Computed values

formula; space group; functional; result
PdAu2In3; P3m1; GGA-PBEsol; "cell volume 125.7 Å³; number of atoms in the cell 6"
MgCd5S2Te4; P3m1; r²SCAN; "volume of the conventional unit cell 375.4 Å³; number of formula units Z 1"
In4AlPAs4; R3m, #160; GGA-PBEsol; "cell volume V (hexagonal axes) 794.6 Å³; number of formula units Z 3; volume per atom 26.49 Å³"
BaCaSn2O6; P4/mmm, #123; GGA-PBEsol; "volume of the conventional unit cell 134.8 Å³; number of formula units Z 1"